NiTi₅Zn₄ [P4/mmm]
functional: r2SCAN
net magnetic moment μ: 0.29 Bohr magnetons per atom

Al₂BeO₆Sn [Pnma]
functional: HSE06
net magnetic moment μ: 0.00 Bohr magnetons per atom

B₂BeS₄ [I4̄2m]
functional: r2SCAN
net magnetic moment μ: 0.00 Bohr magnetons per atom

GeRb₄S₆Tc [P1]
functional: r²SCAN+rVV10
net magnetic moment μ: 0.00 Bohr magnetons per atom

Cs₂F₅Mo [P4/mmm], (001) plane strained biaxially by +1.5%
functional: HSE06
remark: not the ground state
net magnetic moment μ: 0.38 Bohr magnetons per atom

FeIn₂SSe₃ [P4₁]
functional: r²SCAN+rVV10
net magnetic moment μ: 0.00 Bohr magnetons per atom

Ba₂Eu₂OSb₂ [I4/mmm]
functional: r²SCAN+rVV10
net magnetic moment μ: 2.00 Bohr magnetons per atom

Mg2SnO4 [P4122]
functional: r²SCAN+rVV10
net magnetic moment μ: 0.00 Bohr magnetons per atom

Ce₅Ga₃ [I4/mcm]
functional: r2SCAN
net magnetic moment μ: 0.78 Bohr magnetons per atom

CeNp₃O₈ [Cmmm]
functional: r²SCAN+U
net magnetic moment μ: 0.75 Bohr magnetons per atom

Ir₂PuSi₂ [P4/nmm]
functional: PBEsol
remark: not the ground state
net magnetic moment μ: 1.00 Bohr magnetons per atom

Mo₄ReTa₃ [P4/mmm]
functional: r2SCAN
net magnetic moment μ: 0.00 Bohr magnetons per atom